Calculated properties

| crystal | symmetry | functional | result |
|---|---|---|---|
| hexagonal GaN | P6_3/mmc, #194 | GFN1-xTB (tight binding) | cell volume (Z = 2) 45.30 Å³ |
| orthorhombic W6B3C | Amm2, #38 | rVV10 | cell volume 237.1 Å³; number of atoms in the cell 20 |
| tetragonal Ti4RuCu3 | P4mm, #99 | MACE-MPA-0 (machine-learned potential) | cell volume (8 atoms) 116.5 Å³ |
| orthorhombic La2PdAg2Bi4 | Amm2, #38 | r²SCAN+rVV10 | cell volume 950.0 Å³; number of atoms in the cell 36; volume per atom 26.39 Å³ |
| Pd2AuCoSn4 | P-3m1 | r2SCAN meta-GGA | cell volume (Z = 1) 158.7 Å³ |
| monoclinic Cd2Sn2NAs3 | C2, #5 | DFT-LDA | cell volume 374.6 Å³; number of formula units Z 2 |
| tetragonal ScTaO3S | P4/nmm, #129 | r²SCAN+rVV10 | cell volume 139.2 Å³; number of formula units Z 2; volume per atom 11.60 Å³ |
| orthorhombic PSI | Ama2, #40 | HSE06+D3 | cell volume 355.0 Å³; number of atoms in the cell 12 |
| tetragonal YTiGe | I4/mmm, #139 | GGA-PBE | cell volume 254.4 Å³; number of formula units Z 4 |
| monoclinic C6H8As2O4 | P2_1/c, #14 | HSE06+D3(BJ) | cell volume (40 atoms) 435.0 Å³ |
| orthorhombic Zn2SiO4 | Cmmm, #65 | r2SCAN meta-GGA | cell volume (Z = 2) 134.7 Å³; volume per atom 9.619 Å³ |
| orthorhombic NaNiGeO4 | P2_12_12_1, #19 | PBE+U | cell volume (Z = 4) 421.1 Å³ |
| triclinic AuCrO4 | P-1, #2 | r²SCAN+U | cell volume 137.5 Å³; number of atoms in the cell 12 |
| tetragonal ordered KBr0.5Cl0.5 | P4/mmm, #123 | GGA-PBE | cell volume (4 atoms) 140.1 Å³ |
| orthorhombic AgAl3 | Cmcm, #63 | DFT-LDA | cell volume (16 atoms) 255.5 Å³ |
| cubic Lu3ScPd4 | Im-3m, #229 | GGA-PBEsol | cell volume 303.2 Å³; number of formula units Z 2 |
| cubic double perovskite Sr2MnMoO6 | Fm-3m, #225 | HSE06 hybrid DFT | cell volume (Z = 4) 513.6 Å³; volume per atom 12.84 Å³ |
| Rb2LiAlH6 | Fm-3m | GGA-PBEsol | cell volume (Z = 4) 506.8 Å³ |
| alpha-NbPd3 | - | PET-OMat-S (machine-learned potential) | cell volume (Z = 2) 125.3 Å³ |
| tetragonal Zr5Zn2 | I4/mmm, #139 | r2SCAN meta-GGA | cell volume 290.9 Å³; number of atoms in the cell 14 |
| orthorhombic NbO(SeO3)F | Pca2_1, #29 | r²SCAN+rVV10 | cell volume (Z = 4) 388.1 Å³; volume per atom 13.86 Å³ |
| cubic YCu4Ga | F-43m, #216 | r2SCAN meta-GGA | cell volume 350.2 Å³; number of atoms in the cell 24 |
| triclinic La2AsO2 | P-1, #2 | r2SCAN meta-GGA | cell volume (10 atoms) 225.0 Å³ |
| rhombohedral KNa2GdBr6 | R3, #146 | r²SCAN+rVV10 | cell volume (hexagonal axes, Z = 3) 972.0 Å³ |